According to HSEsol, trigonal SiGe4C (P3m1, trigonal) has a unit-cell volume (6 atoms) of 109.6 Å³.
According to Stillinger-Weber (force field), monoclinic HgCd5S6 (Cm, monoclinic) has a unit-cell volume (Z = 2) of 597.2 Å³.
According to r2SCAN meta-GGA, orthorhombic GaNbO4 (gallium orthoniobate) (P21212, orthorhombic) has a unit-cell volume (12 atoms) of 128.8 Å³.
At the DFT-LDA level, Zr3PtCu2Al3 (P-62m) shows a unit-cell volume of 145.6 Å³, a number of formula units Z of 1 and a volume per atom of 16.18 Å³.
At the r2SCAN meta-GGA level, trigonal Pd2Ni6Co3H5 (P-3m1, trigonal) shows a unit-cell volume of 136.5 Å³ and a number of formula units Z of 1.
According to r2SCAN meta-GGA, tetragonal Pb3PdP4 (I-42m, tetragonal) has a unit-cell volume of 426.8 Å³ and a number of atoms in the cell of 16.
At the r2SCAN meta-GGA level, tetragonal Pd2La5Ge (I4/mcm, tetragonal) shows a unit-cell volume (32 atoms) of 904.0 Å³.
According to DFT (PBEsol), YZrZn6 (P-6m2) has a unit-cell volume of 132.9 Å³ and a number of formula units Z of 1.
At the PBE+U level, hexagonal Sm2Gd3Si10 (P6/mmm, hexagonal) shows a unit-cell volume of 296.8 Å³, a number of atoms in the cell of 15 and a volume per atom of 19.79 Å³.
According to r2SCAN meta-GGA, tetragonal Si(CN2)2 (silicon dicarbodiimide) (P-4n2, tetragonal) has a unit-cell volume (Z = 2) of 244.9 Å³.
At the r2SCAN+rVV10 level, monoclinic Li5KO3 (P21/m, monoclinic) shows a unit-cell volume (18 atoms) of 183.1 Å³.
At the optB88-vdW level, tetragonal CdBaAsF (P4/nmm, tetragonal) shows a unit-cell volume (8 atoms) of 193.7 Å³.
According to r2SCAN meta-GGA, CuAsO4 (C2/c) has a unit-cell volume (24 atoms) of 323.8 Å³.
At the optB86b-vdW level, tetragonal InMoHf2 (P4/mmm, tetragonal) shows a unit-cell volume of 78.95 Å³ and a number of formula units Z of 1.
According to DFT-LDA, Sn6O (P-31m) has a unit-cell volume (Z = 1) of 161.5 Å³.
According to MACE-MPA-0 (machine-learned potential), monoclinic MoGeSi (Cm, monoclinic) has a unit-cell volume of 261.1 Å³ and a number of formula units Z of 6.
At the r2SCAN meta-GGA level, monoclinic ZnLiRbS2 (C2/c, monoclinic) shows a unit-cell volume (20 atoms) of 446.5 Å³ and a volume per atom of 22.33 Å³.
According to PET-OMAD-S+D3(BJ) (machine-learned potential), rhombohedral Ga6InN7 (R3m, rhombohedral) has a unit-cell volume (hexagonal axes, 42 atoms) of 492.8 Å³ and a volume per atom of 11.73 Å³.
According to DFT (PBEsol), Fe2SnGe (Fm-3m) has a unit-cell volume of 211.9 Å³ and a number of atoms in the cell of 16.
At the r2SCAN+U level, rhombohedral NiMgCu3Li3O8 (R-3m, rhombohedral) shows a unit-cell volume (hexagonal axes, 48 atoms) of 420.0 Å³ and a volume per atom of 8.750 Å³.
According to r2SCAN meta-GGA, trigonal V2PtBaO8 (P-3, trigonal) has a unit-cell volume (Z = 1) of 173.2 Å³.
At the optB88-vdW level, orthorhombic MgRb2Po2 (Ibam, orthorhombic) shows a unit-cell volume (20 atoms) of 866.7 Å³.
At the r2SCAN meta-GGA level, EuMgAlO4 (R3m) shows a unit-cell volume (hexagonal axes) of 256.4 Å³, a number of formula units Z of 3 and a volume per atom of 12.21 Å³.
At the TM level, orthorhombic Au3MgB (Amm2, orthorhombic) shows a unit-cell volume of 160.8 Å³ and a number of atoms in the cell of 10.